Computed values

Ca₂PdTiO₆ (space group C2/m) was studied in r2SCAN, where its magnetic moment equals 0.00 μB/atom.

Within r2SCAN, NaTiSbO₅ (space group Cc) is found to have a magnetic moment of 0.00 μB/atom.

Cs₂TlScF₆ (space group Fm3̄m) was studied in r2SCAN+rVV10, where its magnetic moment equals 0.00 μB/atom.

InTeCl (space group Pm) was studied in optB86b-vdW, where its magnetic moment equals 0.00 μB/atom.

SrZrN₂ (space group R3̄m) was studied in r2SCAN, where its magnetic moment equals 0.00 μB/atom.

TlGdMg2O5 (space group Cmcm) was studied in r2SCAN, where its magnetic moment equals 0.00 μB/atom.

Within r2SCAN, LaBC₅ (space group I4₁md) is found to have a magnetic moment of 0.00 μB/atom.

Cs₂W₃O₉(TeO₃) (space group P6₃) was studied in r2SCAN, where its magnetic moment equals 0.00 μB/atom.

Within r2SCAN, defect chalcopyrite CdAl₂Te₄ is found to have a magnetic moment of 0.00 μB/atom.

Ba3CoO3I2 (space group P-6m2) was studied in r2SCAN+U (remark: the magnetic order is undecided), where its magnetic moment equals 0.33 μB/atom.

Within r2SCAN+rVV10, CsBi(SO₄)₂ (space group P3̄) is found to have a magnetic moment of 0.00 μB/atom.

Within r2SCAN, FeMoI₅ (space group Cmme) (remark: the magnetic order is undecided) is found to have a magnetic moment of 0.00 μB/atom.